optB86b-vdW gives ZnBe2Te3 (space group Cc, #9) a unit cell volume (24 atoms) of 585.4 Å³. r2SCAN0 gives HoIr (space group Pm-3m) a unit cell volume (2 atoms) of 38.56 Å³ and a volume per atom of 19.28 Å³. MACE-MPA-0 (machine-learned potential) predicts that Sn4Ge3C3 (space group Imm2, #44) (remark: doubtful: it relaxed to a cell whose proportions differ from the given one's by over 8%) has a unit cell volume of 396.5 Å³, a number of formula units Z of 2 and a volume per atom of 19.83 Å³. DFT (LDA) gives InGaAsP (space group Pmm2, #25) a unit cell volume of 93.93 Å³, a number of formula units Z of 1 and a volume per atom of 23.48 Å³.